[r2SCAN+rVV10] BaSr3Zr4Se12 (space group Pm): 46 component of the elastic stiffness tensor in Voigt notation = 0.2 GPa
[r2SCAN meta-GGA] Ba2ZnPtO6 (space group Fm-3m): per-atom electron population of the occupied Ba(5p) states = 5.9, occupied Ba 5p band centre relative to EF = -10.70 eV, per-atom electron population of the occupied Zn(3d) states = 9.9, occupied Zn 3d band centre relative to EF = -5.28 eV, per-atom electron population of the occupied Pt(5d) states = 7.2, occupied Pt 5d band centre relative to EF = -5.22 eV
[r2SCAN with HSE06 band edges] barium disilicate (space group Pnma), point defect As_Si: E_ZPL (hole capture, initial charge -1) = 3.54 eV, Franck-Condon shift dFC for capture of a hole by a center of charge -1 = 1.57 eV, mean phonon energy of the q → q + 1 hole-capture transition with q = -1 = 54 meV, HR factor S, lower limit (h⁺ capture, charge state -1) = 29.1, classical energy barrier for hole capture by multiphonon emission at charge -1 = 0.62 eV, emission maximum assuming radiative hole capture by a center of charge -1 = 1.97 eV
[r2SCAN meta-GGA] LaZn3Ga2 (space group C2/m): Drude plasma energy ħΩ_p = 3.73 eV, root mean square (RMS) electron velocity on the Fermi surface = 6.76 ×10⁵ m/s, ρ0 × λ = 25.0 ×10⁻¹⁶ Ω m², lowest free-carrier plasma energy = 3.27 eV, largest principal value of ωp = 3.98 eV, ρλ along the most favorable axis = 22.6 ×10⁻¹⁶ Ω m²
[r2SCAN meta-GGA] spinel cadmium indium sulfide, at 600 K: frequency at which the normalised accumulated lattice thermal conductivity for 100 nm crystallites reaches 50% = 43 cm-1, frequency at which the normalised accumulated lattice thermal conductivity for 100 nm crystallites reaches 90% = 128 cm-1
[r2SCAN meta-GGA] BaCa(HPO4)2 (space group P21/c): average on-site force constant of Ba = 92 N/m, average on-site force constant of Ca = 115 N/m, average on-site force constant of H = 175 N/m, average on-site force constant of P = 1031 N/m, average on-site force constant of O = 357 N/m
[r2SCAN meta-GGA] Sr12MgAg5 (space group Immm): electronic DOS at the Fermi energy = 0.74 per eV per atom
[r2SCAN meta-GGA] Na2VO2(PO4) (space group P21/c): Pugh's ratio B/G = 1.92, speed of longitudinal sound waves = 4.19 km s⁻¹, transverse acoustic velocity = 2.32 km s⁻¹, average sound velocity = 2.59 km s⁻¹, characteristic Debye temperature Θ = 323 K, minimum lattice thermal conductivity κ_min = 0.87 W/(m·K)